Crystal; Symmetry; Method; Result
zinc silicate-IV; -; HSE06; "unit cell volume 653.5 Å³; number of atoms in the cell 56"
Y4GePTe2; P2/m; HSE06; "unit cell volume (8 atoms) 212.4 Å³; volume per atom 26.55 Å³"
Ta7Si; P63/mmc; r2SCAN; "unit cell volume (Z = 2) 281.1 Å³; volume per atom 17.57 Å³"
LaPb; I41/amd; PET-OMat-S (machine-learned potential); unit cell volume (Z = 4) 259.9 Å³